PBE run on Al3GeKZn (space group #63) finished: net magnetization = 0.00 μB/atom
PBE run on HgS2Zn (space group #186) finished: orientationally averaged effective hole mass (harmonic average) = 0.182 mₑ